{"compound": "monoclinic TiS3", "space_group": "P2_1/m, No. 11", "method": "OFR2", "cell volume V [Å³]": 148.6, "number of formula units Z": 2, "volume per atom [Å³]": 18.58}
{"compound": "triclinic H2SeCl", "space_group": "P1, No. 1", "method": "rVV10", "cell volume V (8 atoms) [Å³]": 153.0, "volume per atom [Å³]": 19.13}
{"compound": "orthorhombic Sn2PbSiO8", "space_group": "Cmmm, No. 65", "method": "PBEsol", "cell volume V (Z = 2) [Å³]": 274.1}
{"compound": "tetragonal BaO2", "space_group": "I4/mmm", "method": "PBEsol", "cell volume V (Z = 2) [Å³]": 97.11}
{"compound": "monoclinic Pt9Au3Cd4", "space_group": "Pm, No. 6", "method": "PBE", "cell volume V (Z = 1) [Å³]": 270.9}
{"compound": "orthorhombic Rb5TbO4", "space_group": "Pmmn, No. 59", "method": "r2SCAN+rVV10", "cell volume V [Å³]": 494.8, "number of formula units Z": 2, "volume per atom [Å³]": 24.74}
{"compound": "tetragonal Ca8InN4", "space_group": "I4/m, No. 87", "method": "r²SCAN", "cell volume V (26 atoms) [Å³]": 558.5}
{"compound": "tetragonal LaCo2Ge2", "space_group": "I4/mmm, No. 139", "method": "PBEsol+U", "cell volume V (10 atoms) [Å³]": 165.4}
{"compound": "rhombohedral TiPt4", "space_group": "R-3m, No. 166", "method": "SevenNet-0 (machine-learned potential)", "cell volume V (hexagonal axes) [Å³]": 232.4, "number of atoms in the cell": 15}
{"compound": "LaMgSi", "space_group": "Pnma", "method": "r²SCAN", "cell volume V (Z = 4) [Å³]": 293.2}
{"compound": "trigonal LiV2F6", "space_group": "P-31c, No. 163", "method": "r²SCAN", "cell volume V (Z = 2) [Å³]": 194.6, "volume per atom [Å³]": 10.81}
{"compound": "orthorhombic Cs4Au2BiSb", "space_group": "Amm2, No. 38", "method": "PBEsol+D3(BJ)", "cell volume V [Å³]": 601.1, "number of atoms in the cell": 16}
{"compound": "monoclinic ordered YBr2I0.5Cl0.5", "space_group": "Cm, No. 8", "method": "MACE-MPA-0+D3(BJ) (machine-learned potential)", "cell volume V [Å³]": 572.8, "number of atoms in the cell": 16, "volume per atom [Å³]": 35.80}
{"compound": "tetragonal Ti3Au2Ga", "space_group": "P4/mmm, No. 123", "method": "r2SCAN+SOC", "cell volume V [Å³]": 97.11, "number of atoms in the cell": 6, "volume per atom [Å³]": 16.19}
{"compound": "tetragonal Zr4PtIn2Ga", "space_group": "I4/mmm, No. 139", "method": "PBEsol", "cell volume V [Å³]": 626.5, "number of formula units Z": 4, "volume per atom [Å³]": 19.58}
{"compound": "AgCu7In8Te16", "space_group": "I-4", "method": "r2SCANh", "cell volume V (Z = 2) [Å³]": 1960, "volume per atom [Å³]": 30.63}